Calculated properties

formula	symmetry	theory	result
Ba3Mg5Ge4	P-43m, no. 215	PET-OMAD-S (machine-learned potential)	unit cell volume 351.6 Å³; number of formula units Z 1
LiAu2N	P4/mmm, no. 123	GGA-PBEsol	cell volume V (Z = 1) 68.94 Å³
BaScSiH	P-6m2, no. 187	GGA-PBEsol	volume of the conventional unit cell (4 atoms) 87.30 Å³
Mg2PtSi	P63/mmc	r²SCAN	cell volume (8 atoms) 134.8 Å³; volume per atom 16.85 Å³
PbGe2C	P3m1, no. 156	vdW-DF	cell volume V 91.05 Å³; number of atoms in the cell 4
ramsdellite titanium dioxide	Pnma, no. 62	GGA-PBEsol	unit cell volume 135.6 Å³; number of formula units Z 4; volume per atom 11.30 Å³
LiCa4B3N6	Im-3m, no. 229	r2SCAN+rVV10	cell volume V (28 atoms) 352.2 Å³; volume per atom 12.58 Å³
Ba3SiO	Imma, no. 74	GGA-PBEsol	cell volume 590.3 Å³; number of formula units Z 4
KSrIrH6	F-43m, no. 216	DFT-LDA	volume of the conventional unit cell (Z = 4) 436.6 Å³
Heusler Co2TiGa	-	revPBE+D3	unit-cell volume 188.8 Å³; number of formula units Z 4
ScCr2Zn	P4/nmm	r²SCAN	unit-cell volume (16 atoms) 253.9 Å³
TaTiMo2	P2/m, no. 10	PET-MAD-S 1.6 (machine-learned potential)	unit cell volume 65.49 Å³; number of formula units Z 1